DFT results

Task: estimate the PBEsol+DMFT result for the (110) surface of Cr3C2 [Cmcm] (8.0 Å film).
Answer: electronic heat capacity coefficient γ 18.130 mJ/(mol K²)